First-principles data

Task: estimate the DFT-r2SCAN result for an interstitial hydrogen atom (H(i)) in ScCu4In intermetallic (F-43m).
Answer: binding energy of an extra hydrogen atom to the host lattice -0.74 eV, excess volume of the cell with one added H atom over the pristine cell 4.6 Å³ and ΔM_tot of the cell on adding one H atom 0.00 μB

Task: estimate the DFT-r2SCAN result for an interstitial hydrogen atom (H(i)) in Mg2Pt5Ge (magnesium platinum germanide) (Pbam).
Answer: binding energy of an extra hydrogen atom to the host lattice -0.59 eV, excess volume of the cell with one added H atom over the pristine cell 4.8 Å³ and ΔM_tot of the cell on adding one H atom 0.00 μB